rhombohedral TlLaS2 in R-3m; r2SCAN+rVV10; CBM effective mass 1.70 m₀
triclinic Rb2Sb2SSe3 in P1; DFT (r2SCAN); CBM effective mass 0.53 m₀